Computed values

| Formula | Space group | Functional | Remark | Result |
|---|---|---|---|---|
| Hf7WGa8Ge8 | Pm | r2SCAN | - | cell volume V (Z = 1) 415.0 Å³ |
| MoSSe | No. 187 | PBE+D3(BJ) | - | cell volume V 221.5 Å³; number of atoms in the cell 12 |
| Zr2Si2TeSe | No. 99 | mBEEF | doubtful: it relaxed to a cell whose proportions differ from the given one's by over 8% | volume of the unit cell 137.0 Å³; number of formula units Z 1 |
| Na3LaTa4O12 | No. 204 | PBEsol | - | conventional cell volume (Z = 2) 484.0 Å³ |
| Cs2AuAs | No. 225 | PBE | - | unit-cell volume (Z = 4) 683.7 Å³ |
| BaGdO | P4/nmm | r2SCAN | - | cell volume V 209.4 Å³; number of atoms in the cell 6 |
| BiZn8Ta7O28 | No. 8 | r2SCANh | - | cell volume V (Z = 2) 1184 Å³; volume per atom 13.45 Å³ |
| Li2MgZr2Cd | P3m1 | r2SCAN | - | unit cell volume 133.7 Å³; number of formula units Z 1 |
| Y2GeS | R-3m | HISS | - | conventional cell volume (hexagonal axes) 283.2 Å³; number of atoms in the cell 12 |
| Ti2Se | No. 194 | SevenNet-l3i5 (machine-learned potential) | - | cell volume (Z = 2) 105.3 Å³ |
| TmLuO2(O2) | P21/m | r2SCAN+rVV10 | - | conventional cell volume (12 atoms) 145.0 Å³; volume per atom 12.08 Å³ |
| SrB2Se4 | No. 148 | r2SCAN+rVV10 | - | volume of the conventional unit cell (hexagonal axes) 1596 Å³; number of formula units Z 9; volume per atom 25.34 Å³ |